DFT results

We ran HSE06 on BeHF (space group Cmc2_1) and found that its computed least direct gap is 7.13 eV.